{"formula": "SrHfNi10", "sg": "Pmmm", "xc": "r²SCAN", "ΔE_hull [meV atom⁻¹]": 57, "cohesive energy E_c [eV per atom]": 4.68, "electronic DOS g(E_F) [per eV per atom]": 0.76, "band-structure Sommerfeld coefficient γ_band [mJ/(mol K²)]": 21.5, "density [g cm⁻³]": 8.92, "DFT+SOC formation energy [eV per atom]": -0.120}
{"formula": "Co₂PdPt₅", "sg": "I4/mmm", "case": "ε = +2.4% along [001], all other strain components zero", "xc": "PBEsol+DMFT", "Sommerfeld coefficient γ [mJ/(mol K²)]": 210.00}
{"formula": "AuSn₄ alloyed with Pb at 6 of 16 Sn positions", "xc": "r²SCAN", "volume change vs. the unreacted elements [%]": 1.44, "enthalpy of formation from the elements [eV/atom]": -0.0635, "energy with respect to the most stable combination of other phases [eV/atom]": 0.039}
{"formula": "Sr₂Pt₂Cd", "sg": "Immm", "xc": "r2SCAN+rVV10, harmonic, at constant volume", "C_V(298 K) from r2SCAN harmonic phonons [J/(mol K)]": 122.0}
{"formula": "LaRh₂Ir₃", "sg": "P6/mmm", "xc": "r²SCAN", "ΔE_hull [meV atom⁻¹]": 29, "cohesive energy E_c [eV per atom]": 6.42, "electronic DOS g(E_F) [per eV per atom]": 1.11, "band-structure Sommerfeld coefficient γ_band [mJ/(mol K²)]": 15.66, "density [g cm⁻³]": 14.55, "DFT+SOC formation energy [eV per atom]": -0.402}
{"formula": "Ca₂YScSe₄", "sg": "P2/m", "xc": "r²SCAN", "ΔE_hull [meV atom⁻¹]": 40, "cohesive energy E_c [eV per atom]": 4.89, "electronic DOS g(E_F) [per eV per atom]": 0.44, "band-structure Sommerfeld coefficient γ_band [mJ/(mol K²)]": 8.24, "density [g cm⁻³]": 4.61}
{"formula": "Ba₄RhAuCl₂", "sg": "P2/m", "xc": "r2SCAN+rVV10", "ΔE_hull [meV atom⁻¹]": 42, "cohesive energy E_c [eV per atom]": 4.01, "electronic DOS g(E_F) [per eV per atom]": 0.62, "band-structure Sommerfeld coefficient γ_band [mJ/(mol K²)]": 11.60, "density [g cm⁻³]": 5.61, "DFT+SOC formation energy [eV per atom]": -1.360}
{"formula": "HfFeIr4Zn2", "sg": "P4/mmm", "xc": "r²SCAN", "ΔE_hull [meV atom⁻¹]": 22, "cohesive energy E_c [eV per atom]": 5.84, "electronic DOS g(E_F) [per eV per atom]": 0.19, "band-structure Sommerfeld coefficient γ_band [mJ/(mol K²)]": 3.52, "density [g cm⁻³]": 16.33, "DFT+SOC formation energy [eV per atom]": -0.512}
{"formula": "La₁₃Sc₃", "sg": "Amm2", "xc": "r²SCAN", "ΔE_hull [meV atom⁻¹]": 53, "cohesive energy E_c [eV per atom]": 3.90, "electronic DOS g(E_F) [per eV per atom]": 1.36, "band-structure Sommerfeld coefficient γ_band [mJ/(mol K²)]": 51.2, "density [g cm⁻³]": 5.63}
{"formula": "Yb₂PdGe₆", "sg": "Cmce", "xc": "r²SCAN", "ΔE_hull [meV atom⁻¹]": 3, "cohesive energy E_c [eV per atom]": 4.02, "electronic DOS g(E_F) [per eV per atom]": 0.61, "band-structure Sommerfeld coefficient γ_band [mJ/(mol K²)]": 12.96, "density [g cm⁻³]": 8.20, "DFT+SOC formation energy [eV per atom]": -0.534}
{"formula": "LiAsF₆·3H₂O", "sg": "P6₃mc", "xc": "r2SCAN+rVV10", "lattice vibrational entropy at 50 K [J/(mol K)]": 36, "lattice vibrational entropy at 100 K [J/(mol K)]": 94, "lattice vibrational entropy at 200 K [J/(mol K)]": 209, "lattice vibrational entropy at 298 K [J/(mol K)]": 306, "lattice vibrational entropy at 600 K [J/(mol K)]": 520, "lattice vibrational entropy at 1000 K [J/(mol K)]": 699}
{"formula": "V₃Ru₃Rh₂", "sg": "Pmmm", "xc": "r²SCAN", "ΔE_hull [meV atom⁻¹]": 95, "cohesive energy E_c [eV per atom]": 5.73, "electronic DOS g(E_F) [per eV per atom]": 0.92, "band-structure Sommerfeld coefficient γ_band [mJ/(mol K²)]": 17.36, "density [g cm⁻³]": 10.16}
{"formula": "Al2CO", "sg": "Pna21", "xc": "r²SCAN", "lattice vibrational entropy at 50 K [J/(mol K)]": 0.8, "lattice vibrational entropy at 100 K [J/(mol K)]": 6.4, "lattice vibrational entropy at 200 K [J/(mol K)]": 27.2, "lattice vibrational entropy at 298 K [J/(mol K)]": 49.6, "lattice vibrational entropy at 600 K [J/(mol K)]": 104.4, "lattice vibrational entropy at 1000 K [J/(mol K)]": 151.2}
{"formula": "Hf₂Ti₂CN₃", "sg": "Pmmm", "xc": "PET-OMAD-S (machine-learned potential)", "lowest zone-center optical phonon frequency (negative if imaginary) [cm⁻¹]": 127.7, "linear CTE α_avg (300 K) [×10⁻⁶ K⁻¹]": 6.501, "heat-capacity-weighted average of the mode Grüneisen parameters at 300 K": 1.759, "Cp (300 K) [J/(mol K)]": 150.96, "S at 298.15 K [J/(mol K)]": 141.60}
{"formula": "Ir₃Co₂", "sg": "R-3m", "case": "(10-11) facet, film thickness 6.9 Å", "xc": "PBEsol+DMFT", "Sommerfeld coefficient γ [mJ/(mol K²)]": 57.35}
{"formula": "Hf₂NbGe₆", "sg": "C222", "xc": "r²SCAN", "ΔE_hull [meV atom⁻¹]": 50, "cohesive energy E_c [eV per atom]": 5.11, "electronic DOS g(E_F) [per eV per atom]": 0.27, "band-structure Sommerfeld coefficient γ_band [mJ/(mol K²)]": 5.76, "density [g cm⁻³]": 9.58, "DFT+SOC formation energy [eV per atom]": -0.396}
{"formula": "Y2CoGa8", "sg": "P4/mmm", "xc": "r²SCAN", "constant-volume heat capacity at 50 K [J/(mol K)]": 94, "constant-volume heat capacity at 100 K [J/(mol K)]": 190, "constant-volume heat capacity at 200 K [J/(mol K)]": 248, "constant-volume heat capacity at 298 K [J/(mol K)]": 262, "constant-volume heat capacity at 600 K [J/(mol K)]": 271, "constant-volume heat capacity at 1000 K [J/(mol K)]": 273}
{"formula": "Na₂AmSe₃", "sg": "C2/m", "xc": "r2SCAN+rVV10", "ΔE_hull [meV atom⁻¹]": 45, "cohesive energy E_c [eV per atom]": 3.59, "electronic DOS g(E_F) [per eV per atom]": 0.35, "band-structure Sommerfeld coefficient γ_band [mJ/(mol K²)]": 4.98, "density [g cm⁻³]": 5.69, "DFT+SOC formation energy [eV per atom]": -1.464}
{"formula": "TiCo₄Rh", "sg": "F-43m", "xc": "r²SCAN", "ΔE_hull [meV atom⁻¹]": 56, "cohesive energy E_c [eV per atom]": 5.06, "electronic DOS g(E_F) [per eV per atom]": 0.70, "band-structure Sommerfeld coefficient γ_band [mJ/(mol K²)]": 9.90, "density [g cm⁻³]": 8.80}
{"formula": "YCuP₂", "sg": "Fmm2", "xc": "r²SCAN", "ΔE_hull [meV atom⁻¹]": 28, "cohesive energy E_c [eV per atom]": 4.68, "electronic DOS g(E_F) [per eV per atom]": 0.16, "band-structure Sommerfeld coefficient γ_band [mJ/(mol K²)]": 1.56, "density [g cm⁻³]": 5.23}
{"formula": "Nb₆RuIr", "sg": "Pm-3", "xc": "GGA-PBEsol", "linear CTE α_avg (300 K) [×10⁻⁶ K⁻¹]": 5.380, "heat-capacity-weighted average of the mode Grüneisen parameters at 300 K": 1.576, "Cp (300 K) [J/(mol K)]": 193.44, "S at 298.15 K [J/(mol K)]": 258.56}
{"formula": "alpha-SnO", "sg": "P4/nmm", "xc": "r2SCAN+rVV10, quasi-harmonic to first order, at constant pressure, with the electrons' part, if any", "heat capacity at constant pressure at 300 K (r2SCAN) [J/(mol K)]": 43.6, "observed": "heat capacity = 10.59 cal/(mol K) (298 K)"}
{"formula": "SrLa₄Sb₅", "sg": "Immm", "xc": "r2SCAN+rVV10", "ΔE_hull [meV atom⁻¹]": 52, "cohesive energy E_c [eV per atom]": 4.68, "electronic DOS g(E_F) [per eV per atom]": 0.50, "band-structure Sommerfeld coefficient γ_band [mJ/(mol K²)]": 11.8, "density [g cm⁻³]": 5.89, "DFT+SOC formation energy [eV per atom]": -1.407}
{"formula": "SrCd", "sg": "Pm-3m", "xc": "GGA-PBEsol", "linear CTE α_avg (300 K) [×10⁻⁶ K⁻¹]": 21.54, "heat-capacity-weighted average of the mode Grüneisen parameters at 300 K": 1.393, "Cp (300 K) [J/(mol K)]": 51.52, "S at 298.15 K [J/(mol K)]": 102.44}